Computed values

ZrNiSi (Pnma); r2SCAN+SOC (remark: The undoped crystal's own electrons and holes change the coefficient by 10 μV/K or more up to 10²¹ per cm³ at 300 K, up to 10²¹ at 600 K and up to 10²¹ at 900 K, and the second set's often at heavier doping and lower temperature too. Those values, of which some even have their sign reversed, hang on the overlap, and on giving electrons and holes the same relaxation time. HSE06 gives these bands no gap); ratio of electrical conductivity to relaxation time at 300 K without doping: 28 ×10¹⁸ per Ω m s; ratio of electrical conductivity to relaxation time at 600 K without doping: 34 ×10¹⁸ per Ω m s; ratio of electrical conductivity to relaxation time at 900 K without doping: 43 ×10¹⁸ per Ω m s
YWC2 (Pnma); HSE06+SOC; intrinsic c-axis conductivity normalised by the relaxation time τ at 300 K: 210 ×10¹⁸ per Ω m s; intrinsic c-axis conductivity normalised by the relaxation time τ at 600 K: 210 ×10¹⁸ per Ω m s; intrinsic c-axis conductivity normalised by the relaxation time τ at 900 K: 210 ×10¹⁸ per Ω m s
wurtzite-derived β-copper gallium oxide; r2SCAN+SOC (remark: The undoped crystal's own electrons and holes change the coefficient by 10 μV/K or more up to 10²⁰ per cm³ at 600 K and up to 10²¹ at 900 K, and the second set's often at heavier doping and lower temperature too. Those values, of which some even have their sign reversed, hang on the gap, and on giving electrons and holes the same relaxation time. r2SCAN usually makes a gap too narrow. HSE06 gives these bands a gap of 1.53 eV; The holes are so heavy that they may hop rather than move in bands, which the calculation assumes); intrinsic c-axis conductivity normalised by the relaxation time τ at 300 K: 0.00025 ×10¹⁸ per Ω m s; intrinsic c-axis conductivity normalised by the relaxation time τ at 600 K: 0.11 ×10¹⁸ per Ω m s; intrinsic c-axis conductivity normalised by the relaxation time τ at 900 K: 0.98 ×10¹⁸ per Ω m s
Ag3CuIn4Te8 (P-4); HSE06+SOC; ratio of electrical conductivity to relaxation time at 600 K without doping: 0.0017 ×10¹⁸ per Ω m s; ratio of electrical conductivity to relaxation time at 900 K without doping: 0.036 ×10¹⁸ per Ω m s
PbSn3Te4 (Cmmm); HSE06+SOC; ratio of electrical conductivity to relaxation time at 300 K without doping: 0.77 ×10¹⁸ per Ω m s; ratio of electrical conductivity to relaxation time at 600 K without doping: 2.4 ×10¹⁸ per Ω m s; ratio of electrical conductivity to relaxation time at 900 K without doping: 5.3 ×10¹⁸ per Ω m s
Cs2Pt3Se4 (Fmmm); r2SCAN+SOC; ratio of electrical conductivity to relaxation time at 900 K without doping: 0.0013 ×10¹⁸ per Ω m s
HgCdSeS (R3m); HSE06+SOC; ratio of electrical conductivity to relaxation time at 300 K without doping: 1.1e-05 ×10¹⁸ per Ω m s; ratio of electrical conductivity to relaxation time at 600 K without doping: 0.0099 ×10¹⁸ per Ω m s; ratio of electrical conductivity to relaxation time at 900 K without doping: 0.13 ×10¹⁸ per Ω m s
ordered BeSn0.5Ge0.5As2 (I-4); r2SCAN+SOC (remark: The undoped crystal's own electrons and holes change the coefficient by 10 μV/K or more up to 10¹⁸ per cm³ at 900 K, and the second set's often at heavier doping and lower temperature too. Those values hang on the gap, and on giving electrons and holes the same relaxation time. r2SCAN usually makes a gap too narrow. HSE06 gives these bands a gap of 1.19 eV); ratio of electrical conductivity to relaxation time at 600 K without doping: 0.0014 ×10¹⁸ per Ω m s; ratio of electrical conductivity to relaxation time at 900 K without doping: 0.044 ×10¹⁸ per Ω m s
YZnInSe3 (Cmcm); r2SCAN+SOC; relaxation-time-normalized electrical conductivity of the undoped crystal parallel to the a axis at 900 K: 0.00025 ×10¹⁸ per Ω m s; relaxation-time-normalized electrical conductivity of the undoped crystal parallel to the b axis at 900 K: 0.00011 ×10¹⁸ per Ω m s; intrinsic c-axis conductivity normalised by the relaxation time τ at 900 K: 0.00011 ×10¹⁸ per Ω m s
ZnInON (Pmc21); r2SCAN+SOC (remark: The undoped crystal's own electrons and holes change the coefficient by 10 μV/K or more up to 10¹⁸ per cm³ at 300 K, up to 10¹⁹ at 600 K and up to 10²⁰ at 900 K, and the second set's often at heavier doping and lower temperature too. Those values, of which some even have their sign reversed, hang on the gap, and on giving electrons and holes the same relaxation time. r2SCAN usually makes a gap too narrow. HSE06 gives these bands a gap of 1.10 eV); ratio of electrical conductivity to relaxation time at 300 K without doping: 0.060 ×10¹⁸ per Ω m s; ratio of electrical conductivity to relaxation time at 600 K without doping: 0.78 ×10¹⁸ per Ω m s; ratio of electrical conductivity to relaxation time at 900 K without doping: 2.2 ×10¹⁸ per Ω m s
monoclinic barium bismuthate (C2/m); r2SCAN+SOC (remark: The undoped crystal's own electrons and holes change the coefficient by 10 μV/K or more up to 10¹⁸ per cm³ at 300 K, up to 10²⁰ at 600 K and up to 10²⁰ at 900 K, and the second set's often at heavier doping and lower temperature too. Those values, of which some even have their sign reversed, hang on the gap, and on giving electrons and holes the same relaxation time. r2SCAN usually makes a gap too narrow. HSE06 gives these bands a gap of 0.59 eV); ratio of electrical conductivity to relaxation time at 300 K without doping: 0.053 ×10¹⁸ per Ω m s; ratio of electrical conductivity to relaxation time at 600 K without doping: 1.2 ×10¹⁸ per Ω m s; ratio of electrical conductivity to relaxation time at 900 K without doping: 4.3 ×10¹⁸ per Ω m s
InSbSe (Pm); r2SCAN+SOC (remark: The undoped crystal's own electrons and holes change the coefficient by 10 μV/K or more up to 10¹⁸ per cm³ at 900 K, and the second set's often at heavier doping and lower temperature too. Those values hang on the gap, and on giving electrons and holes the same relaxation time. r2SCAN usually makes a gap too narrow. HSE06 gives these bands a gap of 1.30 eV); ratio of electrical conductivity to relaxation time at 600 K without doping: 0.00018 ×10¹⁸ per Ω m s; ratio of electrical conductivity to relaxation time at 900 K without doping: 0.0097 ×10¹⁸ per Ω m s
Pb3SnTe4 (Pm-3m); HSE06+SOC; ratio of electrical conductivity to relaxation time at 300 K without doping: 2.7 ×10¹⁸ per Ω m s; ratio of electrical conductivity to relaxation time at 600 K without doping: 4.2 ×10¹⁸ per Ω m s; ratio of electrical conductivity to relaxation time at 900 K without doping: 6.5 ×10¹⁸ per Ω m s
6R-calcium digermanide; r2SCAN+SOC (remark: The undoped crystal's own electrons and holes change the coefficient by 10 μV/K or more up to 10²⁰ per cm³ at 300 K, up to 10²⁰ at 600 K and up to 10²⁰ at 900 K, and the second set's often at heavier doping and lower temperature too. Those values, of which some even have their sign reversed, hang on the overlap, and on giving electrons and holes the same relaxation time. r2SCAN can close a real gap. HSE06 gives these bands no gap); relaxation-time-normalized electrical conductivity of the undoped crystal parallel to the a axis at 300 K: 47 ×10¹⁸ per Ω m s; relaxation-time-normalized electrical conductivity of the undoped crystal parallel to the a axis at 600 K: 49 ×10¹⁸ per Ω m s; relaxation-time-normalized electrical conductivity of the undoped crystal parallel to the a axis at 900 K: 53 ×10¹⁸ per Ω m s; intrinsic c-axis conductivity normalised by the relaxation time τ at 300 K: 37 ×10¹⁸ per Ω m s; intrinsic c-axis conductivity normalised by the relaxation time τ at 600 K: 38 ×10¹⁸ per Ω m s; intrinsic c-axis conductivity normalised by the relaxation time τ at 900 K: 42 ×10¹⁸ per Ω m s
defect chalcopyrite ZnGa2Te4 (I-4); HSE06+SOC; relaxation-time-normalized electrical conductivity of the undoped crystal parallel to the a axis at 900 K: 0.00046 ×10¹⁸ per Ω m s; intrinsic c-axis conductivity normalised by the relaxation time τ at 900 K: 0.00044 ×10¹⁸ per Ω m s